Compound  Space group  Functional  Remark  Result
NbSnSi₆C₄Ge₄  Amm2, no. 38  PET-OMAD-S (machine-learned potential)  -  unit cell volume 506.3 Å³; number of formula units Z 2
Ge₃Bi₂Se₂Te₄  R3m, no. 160  rev-vdW-DF2  -  unit cell volume (hexagonal axes, 33 atoms) 951.4 Å³
Sb4Se3Te3  Cm  SevenNet-0+D3(BJ) (machine-learned potential)  -  unit cell volume 575.3 Å³; number of atoms in the cell 20; volume per atom 28.77 Å³
Hg4Te2SeS  I-42m  r2SCANh  -  unit cell volume (16 atoms) 499.4 Å³
YAu2Ga2  I4/mmm  r2SCAN+SOC  -  unit cell volume 195.8 Å³; number of formula units Z 2; volume per atom 19.58 Å³
C₈H₁₇BrN₂  P2₁, no. 4  r2SCAN+rVV10  -  unit cell volume 464.2 Å³; number of atoms in the cell 56; volume per atom 8.290 Å³
La₂AlZn  Cmmm, no. 65  HSE06  -  unit cell volume 219.0 Å³; number of atoms in the cell 8
Na3MnF6  P21/c  r2SCAN+U  -  unit cell volume (Z = 2) 247.4 Å³
Cd₃HgF₈  Pm, no. 6  TM  -  unit cell volume 146.3 Å³; number of atoms in the cell 12
Rb₆MnO₄  P6₃mc, no. 186  PET-OMat-S (machine-learned potential)  not the ground state  unit cell volume 506.5 Å³; number of atoms in the cell 22
NiAuSn₂  P-3m1, no. 164  PET-OMat-S (machine-learned potential)  -  unit cell volume 80.62 Å³; number of atoms in the cell 4
PtNi3Si4  P21/m  PBEsol  -  unit cell volume 201.6 Å³; number of atoms in the cell 16
double perovskite Sr2AlTaO6  Fm-3m  LDA  -  unit cell volume 457.1 Å³; number of atoms in the cell 40
Rb₂HgTe  Fm-3m, no. 225  PET-OMat-S (machine-learned potential)  -  unit cell volume 668.8 Å³; number of formula units Z 4; volume per atom 41.80 Å³
HfFe₂  Fd-3m, no. 227  PBEsol  -  unit cell volume (Z = 8) 329.4 Å³
Ta₃In  Pm-3n, no. 223  optB88-vdW  -  unit cell volume (Z = 2) 150.4 Å³
LuIn₃  Pm-3m, no. 221  PBEsol  -  unit cell volume (Z = 1) 92.77 Å³
KAu₂BN₂  I4/mmm, no. 139  PBEsol  -  unit cell volume (Z = 2) 179.8 Å³
BaSrInGaO₅  Cm, no. 8  MACE-MPA-0 (machine-learned potential)  -  unit cell volume (Z = 4) 570.3 Å³; volume per atom 15.84 Å³
MgHgSnPbP₄  I-4, no. 82  HSE06  -  unit cell volume (Z = 2) 412.8 Å³; volume per atom 25.80 Å³
RbK5O3  I-4m2  r²SCAN  -  unit cell volume 805.3 Å³; number of atoms in the cell 36
Sn2PbCdZnSe5  Cm  PET-OMat-S (machine-learned potential)  -  unit cell volume 531.0 Å³; number of formula units Z 2
HfZrO4  Cmmm  PBE  -  unit cell volume (12 atoms) 155.1 Å³
Pd₅Ag  C2/m, no. 12  optB88-vdW  -  unit cell volume (Z = 2) 189.8 Å³